RhNi2Ag3 intermetallic in No. 123
functional: PBEsol+DMFT
largest lasting moment of a d shell in the paramagnet: 0.556 μB
largest instantaneous moment of a d shell: 1.224 μB
mass enhancement of the quasiparticles: 2.191

FeRhPtNi in Pmmm
functional: PBEsol+DMFT
largest lasting moment of a d shell in the paramagnet: 2.644 μB
largest instantaneous moment of a d shell: 2.864 μB

HfTiGe2O8 in I-4
functional: PBEsol+DMFT
largest lasting moment of a d shell in the paramagnet: 0.000 μB
largest instantaneous moment of a d shell: 1.149 μB

L12 MnPt3 in Pm-3m, (311) surface, 3.5 Å film
functional: PBEsol+DMFT
largest lasting moment of a d shell in the paramagnet: 4.197 μB
largest instantaneous moment of a d shell: 4.267 μB